Simulation summary

Crystal	Symmetry	System	Method	Remark	Result
beta-PbO<sub>2</sub>	P4<sub>2</sub>/mnm, no. 136	electrons as charge carriers	r2SCAN+SOC	The undoped crystal's own electrons and holes change the coefficient by 10 μV/K or more up to 10²⁰ per cm³ at 300 K, up to 10²⁰ at 600 K and up to 10²⁰ at 900 K, and the second set's often at heavier doping and lower temperature too. Those values hang on the overlap, and on giving electrons and holes the same relaxation time. r2SCAN can close a real gap. HSE06 gives these bands a gap of 0.07 eV	thermopower S with 1e+18 carriers/cm³ at 600 K -22 μV/K; thermopower S with 1e+19 carriers/cm³ at 600 K -24 μV/K; thermopower S with 1e+20 carriers/cm³ at 600 K -37 μV/K
tetragonal CsSrCl<sub>3</sub>	-	electrons as charge carriers	HSE06+SOC	-	thermopower S with 1e+18 carriers/cm³ at 600 K -469 μV/K; thermopower S with 1e+19 carriers/cm³ at 600 K -274 μV/K; thermopower S with 1e+20 carriers/cm³ at 600 K -107 μV/K
PtSnTe	Pca21	electrons	r2SCAN+SOC	The undoped crystal's own electrons and holes change the coefficient by 10 μV/K or more up to 10¹⁹ per cm³ at 300 K, up to 10²⁰ at 600 K and up to 10²⁰ at 900 K, and the second set's often at heavier doping and lower temperature too. Those values, of which some even have their sign reversed, hang on the gap, and on giving electrons and holes the same relaxation time. r2SCAN usually makes a gap too narrow. HSE06 gives these bands a gap of 0.17 eV	thermopower S with 1e+18 carriers/cm³ at 600 K 81 μV/K; thermopower S with 1e+19 carriers/cm³ at 600 K 44 μV/K; thermopower S with 1e+20 carriers/cm³ at 600 K -130 μV/K; thermopower S with 1e+21 carriers/cm³ at 600 K -68 μV/K
Ba<sub>2</sub>ZrSe<sub>2</sub>S<sub>2</sub>	I4/mmm, no. 139	electrons as charge carriers	HSE06+SOC	-	thermopower S with 1e+18 carriers/cm³ at 600 K -508 μV/K; thermopower S with 1e+19 carriers/cm³ at 600 K -309 μV/K; thermopower S with 1e+20 carriers/cm³ at 600 K -117 μV/K
LiAlTe2	I-42d	electrons	r2SCAN+SOC	-	thermopower S with 1e+18 carriers/cm³ at 600 K -580 μV/K; thermopower S with 1e+19 carriers/cm³ at 600 K -386 μV/K; thermopower S with 1e+20 carriers/cm³ at 600 K -214 μV/K; thermopower S with 1e+21 carriers/cm³ at 600 K -97 μV/K
BaGa(BO3)F2	P63/m	electrons	r2SCAN+SOC	-	thermopower S with 1e+18 carriers/cm³ at 600 K -493 μV/K; thermopower S with 1e+19 carriers/cm³ at 600 K -297 μV/K; thermopower S with 1e+20 carriers/cm³ at 600 K -125 μV/K
skutterudite RhSb<sub>3</sub>	-	valence-band holes	r2SCAN+SOC	The undoped crystal's own electrons and holes change the coefficient by 10 μV/K or more up to 10¹⁸ per cm³ at 300 K, up to 10¹⁹ at 600 K and up to 10¹⁹ at 900 K, and the second set's often at heavier doping and lower temperature too. Those values hang on the gap, and on giving electrons and holes the same relaxation time. HSE06 gives these bands a gap of 0.09 eV	thermopower S with 1e+18 carriers/cm³ at 600 K 42 μV/K; thermopower S with 1e+19 carriers/cm³ at 600 K 84 μV/K; thermopower S with 1e+20 carriers/cm³ at 600 K 55 μV/K
Y<sub>2</sub>SiO<sub>4</sub>(CO<sub>3</sub>)	P-1, no. 2	valence-band holes	HSE06+SOC	The holes are so heavy that they may hop rather than move in bands, which the calculation assumes	thermopower S with 1e+18 carriers/cm³ at 600 K 780 μV/K; thermopower S with 1e+19 carriers/cm³ at 600 K 581 μV/K; thermopower S with 1e+20 carriers/cm³ at 600 K 382 μV/K; thermopower S with 1e+21 carriers/cm³ at 600 K 180 μV/K
Li<sub>4</sub>Sr<sub>3</sub>Sb<sub>4</sub>	Immm, no. 71	electrons as charge carriers	HSE06+SOC	-	thermopower S with 1e+18 carriers/cm³ at 600 K -10 μV/K; thermopower S with 1e+19 carriers/cm³ at 600 K -14 μV/K; thermopower S with 1e+20 carriers/cm³ at 600 K -49 μV/K; thermopower S with 1e+21 carriers/cm³ at 600 K -25 μV/K
AgCd<sub>2</sub>AlO<sub>4</sub>	I-42m, no. 121	electrons as charge carriers	r2SCAN+SOC	The undoped crystal's own electrons and holes change the coefficient by 10 μV/K or more up to 10¹⁸ per cm³ at 300 K, up to 10¹⁹ at 600 K and up to 10¹⁹ at 900 K, and the second set's often at heavier doping and lower temperature too. Those values hang on the gap, and on giving electrons and holes the same relaxation time. r2SCAN usually makes a gap too narrow. HSE06 gives these bands a gap of 1.34 eV	thermopower S with 1e+18 carriers/cm³ at 600 K -160 μV/K; thermopower S with 1e+19 carriers/cm³ at 600 K -166 μV/K; thermopower S with 1e+20 carriers/cm³ at 600 K -72 μV/K
SrS3	Aea2	electrons	r2SCAN+SOC	-	thermopower S with 1e+18 carriers/cm³ at 600 K -682 μV/K; thermopower S with 1e+19 carriers/cm³ at 600 K -484 μV/K; thermopower S with 1e+20 carriers/cm³ at 600 K -291 μV/K; thermopower S with 1e+21 carriers/cm³ at 600 K -120 μV/K
KBPO4F	Cc	holes	r2SCAN+SOC	The holes are so heavy that they may hop rather than move in bands, which the calculation assumes	thermopower S with 1e+18 carriers/cm³ at 600 K 864 μV/K; thermopower S with 1e+19 carriers/cm³ at 600 K 666 μV/K; thermopower S with 1e+20 carriers/cm³ at 600 K 467 μV/K; thermopower S with 1e+21 carriers/cm³ at 600 K 267 μV/K
Ca<sub>3</sub>Ta<sub>2</sub>O<sub>8</sub>	C2/c, no. 15	electrons as charge carriers	r2SCAN+SOC	The electrons are so heavy that they may hop rather than move in bands, which the calculation assumes	thermopower S with 1e+18 carriers/cm³ at 600 K -802 μV/K; thermopower S with 1e+19 carriers/cm³ at 600 K -604 μV/K; thermopower S with 1e+20 carriers/cm³ at 600 K -406 μV/K; thermopower S with 1e+21 carriers/cm³ at 600 K -209 μV/K
Ag<sub>2</sub>BeSnSe<sub>4</sub>	I-4, no. 82	valence-band holes	HSE06+SOC	-	thermopower S with 1e+18 carriers/cm³ at 600 K 636 μV/K; thermopower S with 1e+19 carriers/cm³ at 600 K 440 μV/K; thermopower S with 1e+20 carriers/cm³ at 600 K 258 μV/K; thermopower S with 1e+21 carriers/cm³ at 600 K 123 μV/K
SrAu<sub>2</sub>SnSe<sub>4</sub>	I222, no. 23	electrons as charge carriers	HSE06+SOC	-	thermopower S with 1e+18 carriers/cm³ at 600 K -520 μV/K; thermopower S with 1e+19 carriers/cm³ at 600 K -329 μV/K; thermopower S with 1e+20 carriers/cm³ at 600 K -180 μV/K; thermopower S with 1e+21 carriers/cm³ at 600 K -90 μV/K
BaCaTe2	R-3m	holes	r2SCAN+SOC	-	thermopower S with 1e+18 carriers/cm³ at 600 K 549 μV/K; thermopower S with 1e+19 carriers/cm³ at 600 K 354 μV/K; thermopower S with 1e+20 carriers/cm³ at 600 K 177 μV/K; thermopower S with 1e+21 carriers/cm³ at 600 K 60 μV/K